Computed values

compound	symmetry	system	method	remark	result
Bi2 Ca1 In1	P4/mmm, tetragonal	-	r²SCAN+rVV10	-	partial DOS of Ca 3d states at EF per eV and Ca atom 0.23; partial DOS of In 5s states at EF per eV and In atom 0.14; partial DOS of In 5p states at EF per eV and In atom 0.21; partial DOS of Bi 6s states at EF per eV and Bi atom 0.030; partial DOS of Bi 6p states at EF per eV and Bi atom 0.44
P63/mmc Ti2AlC(0001) on Fm-3m CaF2(111)	-	-	r²SCAN+rVV10	-	d_min (film–substrate) 2.23 angstrom; potential step due to the interface dipole 2.43 eV
As6 C1 Ca10 O27	P1, triclinic	-	r²SCAN shifted to the HSE06 gap	-	absorption threshold for vertical transitions at α = 1 μm⁻¹ 6.40 eV; computed optical absorption onset relative to Eg 0.72 eV; absorption threshold for vertical transitions at α = 10 μm⁻¹ 7.12 eV; α_direct at λ = 589 nm 0.00 per μm; ideal solar conversion efficiency of a 0.5 micron thick PV cell without phonon-assisted absorption 0.0 %
Ca1 F10 Ti2	C2, monoclinic	-	r2SCAN meta-GGA	-	NLO coefficient d_powder 0.14 pm/V; largest nonlinear optical coefficient d with fundamental and second harmonic polarised in the same direction 0.21 pm/V; Miller coefficient 0.083 pm/V
Na8 O6 Si1	P63cm, hexagonal	-	HSE06 hybrid DFT	-	computed bandgap 3.47 eV
D022 HfAl3	-	-	r2SCAN meta-GGA	-	volume-specific absorption cross-section σ_abs/V of a small sphere in H₂O (400–700 nm) 7.2 μm²/μm³; volume-specific absorption cross-section σ_abs/V of a small sphere in H₂O (700–1350 nm) 5.8 μm²/μm³
C4 Hg1 Mn1 N4 Se4	I-4, tetragonal	-	r²SCAN shifted to the HSE06 gap	-	index of refraction at 589 nm for light polarized perpendicular to the c-axis 2.21; refractive index along the c axis at 589 nm 2.01
Al1 Cu2 Fe1 O7 Sr2	Ima2, orthorhombic	-	r²SCAN+U shifted to the HSE06 gap	-	absorption threshold for vertical transitions at α = 1 μm⁻¹ 3.57 eV; computed optical absorption onset relative to Eg 0.07 eV; absorption threshold for vertical transitions at α = 10 μm⁻¹ 3.59 eV; α_direct at λ = 589 nm 0.00 per μm; ideal solar conversion efficiency of a 0.5 micron thick PV cell without phonon-assisted absorption 1.0 %
wolframite-type InVO4	-	indium-on-vanadium antisite	r²SCAN with HSE06 band edges	further charges may be stable	number of unpaired spins in charge state -1 1; number of unpaired spins in charge state -2 0.00
HfIr2Si2	I4/mmm	-	r2SCAN meta-GGA	-	DOS at EF 0.29 per eV per atom
potassium hexachloroplatinate (100) covered by tantalum diboride (10-12)	-	-	r²SCAN+rVV10	-	d_min (film–substrate) 2.45 angstrom; potential step due to the interface dipole 0.325 eV
Cu3 Ga1 Zr2	R-3m, rhombohedral	-	DFT (PBEsol)	-	density of states within about 0.2 eV of the Fermi energy 1.011 states/eV per atom; spin polarization near the Fermi level 35.79 %; modulus of rigidity (Hill average) 63.30 GPa; Hill-averaged Young's modulus 164.4 GPa; C11 223.7 GPa; C12 94.55 GPa
As1 O5 V1	P21/c, monoclinic	-	r²SCAN+rVV10	-	computed lowest direct bandgap 2.69 eV
As4 Ni8 Pd3	Fm-3m, cubic	-	r²SCAN, from the optical spectrum	-	ħω_p (Drude) 1.19 eV
Sb1 Se4 Y5	Immm, orthorhombic	-	r²SCAN+rVV10	-	R at λ = 450 nm 18 %; R at λ = 550 nm 14 %; R at λ = 633 nm 41 %; R at λ = 650 nm 48 %
CdI2-type SiS2	-	-	r²SCAN + spin-orbit coupling	-	intrinsic a-axis conductivity per unit relaxation time (σa/τ) at T = 900 K 0.0016 ×10¹⁸ per Ω m s; undoped electrical conductivity over relaxation time along the c axis at 900 K 0.00017 ×10¹⁸ per Ω m s
C7H10F6O3	P21, monoclinic	-	r²SCAN+rVV10	-	Pugh's ductility index (B/G) 2.37; P-wave velocity VP 3.27 km s⁻¹; transverse speed of sound 1.70 km s⁻¹; average elastic wave velocity vm 1.90 km s⁻¹; θ_Debye 272 K; κ_min 0.86 W/m-K
Al12 Eu2 Mn5	R-3m, rhombohedral	-	r2SCAN meta-GGA	-	stiffness coefficient c11 159 GPa; stiffness coefficient c12 46.8 GPa; stiffness coefficient c13 36.9 GPa; stiffness coefficient c33 171 GPa; stiffness coefficient c44 63.6 GPa; stiffness coefficient c14 0.5 GPa
Mn1 O5 S1	C2/c, monoclinic	-	r²SCAN+U+rVV10	-	largest atom-resolved magnetic moment 2.26 μ_B; μ_0M_s 0.00 T; energy by which FM order is favored over the best competing order -76 meV per magnetic atom
BaPdS2 (110) covered by monoclinic gallium oxide (100)	-	-	r²SCAN+rVV10	-	W_sep 0.582 J/m2; d_min (film–substrate) 2.91 angstrom; potential step due to the interface dipole 0.556 eV
MnFe2Ir5	Pbam	-	r2SCAN meta-GGA	-	partial DOS of Mn 3d states at EF per eV and Mn atom 0.32; partial DOS of Fe 3d states at EF per eV and Fe atom 0.54; partial DOS of Ir 5d states at EF per eV and Ir atom 0.63
B1 Be2 F2 O3 Rb1	R32, rhombohedral	-	r2SCAN meta-GGA	-	ΔEf -3.04 eV atom⁻¹
Al1 F4 Rb1(101) surface	P4/mbm, tetragonal	terminated by half a plane of F, with half a plane of F, RbAl, 2 F, 2 F and RbAl beneath, from the bulk band edges	r2SCAN meta-GGA	-	CBM depth below vacuum 0.87 eV
amorphous As23Ge5Se72	-	-	r²SCAN+rVV10	a learned potential made the glass; this method failed its lab check; its conductivities tend to be low	thermal conductivity at 300 K from Allen-Feldman theory 0.147 W/m-K; Dth at 300 K 0.111 mm²/s
Ga5 La3 O14 Sn1	P321, trigonal	oxygen vacancy, 6g site at (0.08, 0.23, 0.76), under growth conditions most favorable to the defect	r²SCAN with HSE06 band edges	further charges may be stable; By its imaginary polar vibration the perfect crystal would distort at 0 K, and these numbers are for the undistorted form	defect formation enthalpy with the Fermi energy at midgap 0.72 eV
Zn4Te3Se	P-43m	at 300 K	r²SCAN+rVV10	-	median mean free path of heat carriers 210 nm; median group velocity of heat-carrying phonons 2.1 km s⁻¹; median relaxation time τ of the heat carriers 110 ps
Ge1 N2 Ni1	P63/mmc, hexagonal	-	r2SCAN meta-GGA	-	lowest optical phonon frequency at Γ (imaginary shown as negative) 65.18 1/cm
Cl6 K1 Pb1 Ti1	Cc, monoclinic	-	r²SCAN+U+rVV10	-	hole effective mass at 2° from the a axis 4.5 m_e
F6 Zn1 Zr1	R-3, rhombohedral	-	DFT (PBEsol)	-	lowest optical phonon frequency at Γ (imaginary shown as negative) 31.29 1/cm; average electronic part of the relative permittivity 2.248; n∞ (orientational average) 1.499; birefringence (ne − no) 0.002
Ni1 Rb1 S3 Th1	Cmcm, orthorhombic	-	r²SCAN+rVV10	-	magnitude of the Ni quadrupole coupling constant 67.4 MHz; position of the highest-frequency peak in the nickel NQR spectrum 37.9 MHz; main component Vzz of the EFG tensor at Th 21.7 ×10²¹ V/m²; EFG asymmetry parameter η at the Th site 0.41; magnitude of the Th quadrupole coupling constant 1633 MHz; position of the highest-frequency peak in the thorium NQR spectrum 475 MHz
SrLa5Ni2N6	P4/mmm	-	r2SCAN meta-GGA	the magnetic order is undecided	largest atom-resolved magnetic moment 0.52 μ_B; μ_0M_s 0.00 T; absolute value of the spin polarization at EF 0.00 %; energy by which FM order is favored over the best competing order -1 meV per magnetic atom
Ir2 Se3	R-3c, rhombohedral	-	r²SCAN + spin-orbit coupling	The undoped crystal's own electrons and holes change the coefficient by 10 μV/K or more up to 10¹⁸ per cm³ at 600 K and up to 10¹⁹ at 900 K, and the second set's often at heavier doping and lower temperature too. Those values hang on the gap, and on giving electrons and holes the same relaxation time. r2SCAN usually makes a gap too narrow. HSE06 gives these bands a gap of 1.07 eV	300 K thermoelectric power (TEP) without doping 308 μV/K; 600 K thermoelectric power (TEP) without doping 92 μV/K; 900 K thermoelectric power (TEP) without doping 38 μV/K